With r2SCAN, we obtain for tetragonal La$_2$RuPt$_3$P$_4$ (No. 115) a shortest Pt–P distance of 2.41 Å, a shortest Ru–P distance of 2.49 Å and a shortest La–P distance of 3.20 Å.

Calculations on cubic La$_4$Pd$_{12}$As (No. 229) with r2SCAN yield a shortest Pd–As distance of 2.51 Å, a nearest-neighbour spacing d(Pd–Pd) of 2.81 Å and a shortest La–Pd distance of 3.05 Å.